Calculated properties

PuZn2 (space group Fd-3m, no. 227) was studied in LDA (remark: other calculations of this phase find no net moment), where its total magnetic moment equals 5.25 μB/formula unit. Within r²SCAN, BiInO2 (space group P6_3/mmc, no. 194) is found to have a magnetic moment per formula unit of 0.00 μB. Within TM, BaO6PtRu (space group P312, no. 149) is found to have a magnetic moment of 2.00 μB/formula unit. Within r²SCAN, Be4GeOs (space group F-43m, no. 216) is found to have a net magnetic moment of 0.00 μB per formula unit. CaGaPSiZn (space group P3m1, no. 156) was studied in r²SCAN, where its magnetic moment equals 0.00 μB per formula unit. Within GGA-PBE, PuNi3-type Ir3Y is found to have a total spin moment of 0.00 μB/formula unit. Within r²SCAN, Lu2Mg3Ti2GeO12 (space group I41/acd) is found to have a total magnetic moment per formula unit of 0.00 μB. Au2O2Zn (space group P4_12_12, no. 92) was studied in r²SCAN, where its total spin moment equals 0.00 μB per formula unit. BaNiO3 (barium nickel trioxide) (space group Pm-3m, no. 221) was studied in rev-vdW-DF2+SOC (remark: doubtful; other calculations of this phase find no net moment), where its magnetic moment equals 1.07 μB/formula unit. CdMo4S8 (space group P6_3/mmc, no. 194) was studied in r²SCAN, where its magnetic moment equals 0.00 μB per formula unit. Within r²SCAN, Ge2V2Y (space group I4/mmm, no. 139) is found to have a total magnetic moment per formula unit of 0.00 μB. Ca2CuFeO3S (space group P4/nmm, no. 129) was studied in r²SCAN, where its net moment per formula unit equals 0.00 μB. Within r²SCAN, Mn19Ge12 (space group C2) is found to have a total magnetic moment of 51.41 μB/formula unit. Within r²SCAN, CuCl2 (space group Cc) is found to have a net magnetic moment of 0.00 μB/formula unit. AlO6SbSi (space group P4_2nm, no. 102) was studied in r²SCAN, where its net moment equals 0.00 μB/formula unit. Mo2N4Ta (space group P6_3/mmc, no. 194) was studied in r²SCAN, where its magnetic moment equals 0.00 μB/formula unit. Within r²SCAN, KAsO3 (space group Pbcm) is found to have a total magnetic moment per formula unit of 0.00 μB. CoRu (space group P3m1, no. 156) was studied in GGA-PBE (remark: another spin order may be lower), where its total spin moment per formula unit equals 1.18 μB. Within r2SCAN+U+rVV10, Br6CaCsTi (space group C2, no. 5) is found to have a magnetic moment of 1.00 μB per formula unit. Fe4Ni5 (space group Immm, no. 71) was studied in r²SCAN, where its net moment per formula unit equals 15.22 μB. LiNiSb (space group P4/nmm, no. 129) was studied in r²SCAN, where its magnetic moment equals 0.00 μB/formula unit. K4NaNp3O12 (space group I4/mmm, no. 139) was studied in r2SCAN+U, where its net moment equals 0.00 μB per formula unit. AgAu4Mn (space group P4/mmm, no. 123) was studied in SCAN+rVV10 (remark: not the ground state), where its net moment equals 4.42 μB per formula unit. Within r²SCAN, BaCuLuSe3 (space group Cmcm, no. 63) is found to have a net moment of 0.00 μB per formula unit.